Calculated properties

Crystal  Space group  Functional  Net magnetic moment [μB/formula unit]
triiron tetraoxide  #12  r²SCAN+U  5.00